Calculated properties

Compound	Space group	System	Method	Remark	Result
Fm-3m ThN(100) on Pbca HfO2(010)	-	-	r²SCAN+rVV10 with HSE06 band edges	this method failed a lab check: a barrier's change between two metals on one substrate	electron barrier height 1.33 eV; hole barrier height 4.68 eV
MoFeC	Fdd2	double counting: fixed, bands: r2scan, kelvin: 600	r²SCAN+DMFT at 600 K with a fixed double counting, paramagnetic	-	calculated paramagnetic-phase band gap from dynamical mean-field theory 0.0 eV; maximum persistent local magnetic moment along one axis in the paramagnetic state (DMFT) 1.12 μ_B; largest DMFT instantaneous on-site magnetic moment (z component) 2.07 μ_B